## AlGaCaSe4 (P4/nbm)
r2SCAN and r2SCAN+rVV10 results
high-frequency dielectric constant: 5.80
ionic dielectric constant: 5.19
refr. index: 2.41
Δn: 0.208
sub-bandgap reflectance: 0.171
electronic polarizability: 25.4 Å³ per formula unit

## Lu2MgS4 (Fd-3m)
HSE06 results
high-frequency dielectric constant: 4.82
refr. index: 2.19
Δn: 0.000
sub-bandgap reflectance: 0.140
electronic polarizability: 21.9 Å³ per formula unit